{"formula": "Al₂TiO₅", "sg": "#58", "xc": "r²SCAN", "remark": "doubtful", "hole mass (harmonic mean over directions) [m_e]": 4.085}